Calculated properties

r2SCAN+rVV10 predicts that HgAsP (I212121) has a net spin moment of 0.00 μB per atom.
r2SCAN predicts that CrSiPO (P4/nmm, #129) has a Cr 3d contribution to N(EF) in states per eV per Cr atom of 0.16, a Si 3p contribution to N(EF) in states per eV per Si atom of 0.24, a P 3p contribution to N(EF) in states per eV per P atom of 0.076 and an O 2p contribution to N(EF) in states per eV per O atom of 0.021.
PBEsol gives ZrIrNi (P2_1/m, #11) a DOS within ~0.4 eV of EF of 0.765 states/eV per atom.
r2SCAN predicts that La2RuAgGa (P2_1/m, #11) has an unscreened Drude plasma energy of 2.97 eV, a lowest unscreened intraband plasma energy over electric-field directions of 2.45 eV, a lowest plasmon energy of 12.39 eV, a plasmonic figure of merit −ε′/ε″ at 633 nm of 0.09, a solar absorptance at zero transmittance of 40 % and a visible transmittance T_vis at a film thickness of 10 nm of 24 %.
r2SCAN predicts that Sr3Pd8Pt (R-3m) has a Pd–Pd nearest-neighbor distance of 2.71 angstrom, a Pd–Pt nearest-neighbor distance of 2.74 angstrom and a Sr–Pd nearest-neighbor distance of 3.13 angstrom.
r2SCAN predicts that W2Si (Fddd, #70) has an unscreened Drude plasma energy of 3.39 eV, a lowest unscreened intraband plasma energy over electric-field directions of 2.79 eV, a solar absorptance at zero transmittance of 40 %, a visible transmittance T_vis at a film thickness of 10 nm of 22 % and an average interband ε₂ between 800 and 2500 nm of 55.
a study of an altermagnet's splitting in HSE06 (with r2SCAN+U's k-mesh correction) gives Fe2O(PO4) (C2/c) (remark: from a coarse k-mesh) an average altermagnetic spin splitting (HSE06) of 0.304 eV.
r2SCAN gives LuRhPo (F-43m, #216) a density of states at the Fermi level of 0.049 per eV per atom.